Ti(SeO$_3$)$_2$ (space group P2$_1$/c) | GW (G₀W₀@r²SCAN) | theoretical smallest direct gap 4.66 eV | quasiparticle weight at the valence band maximum 0.74 | Z$_{CBM}$ 0.73 | theoretical fundamental gap including spin–orbit effects 4.59 eV | theoretical minimum direct band gap with spin-orbit coupling 4.66 eV
Ba$_2$ZnSb$_2$ (space group Ibam) | HSEsol | theoretical smallest direct gap 0.93 eV | theoretical fundamental gap including spin–orbit effects 0.50 eV | theoretical density 5.56 g/cc | formation energy ΔE$_{cp}$ relative to the most competing phases -64 meV per atom